When a vacancy on the As sublattice (VAs) in Sr3Mg2Cu2As4 (strontium magnesium copper arsenide) (space group P-3m1) (Wyckoff 2d, x = 1/3, y = 2/3, z = 0.61, chemical potentials most favourable to this defect) is calculated with r2SCAN with HSE06 band edges, the formation energy ΔE_f with the Fermi level at the center of the bandgap is 2.38 eV.